Calculated properties

Calculations on K₂SeF₆ in P3̄m1 with DFT (r2SCAN) yield a volume of 14.9 Å³/atom.
With DFT (r2SCAN), we obtain for Ti₅Ge₃C in P6₃/mcm a resistivity times mean free path along worst axis of 24.6 ×10⁻¹⁶ Ω m².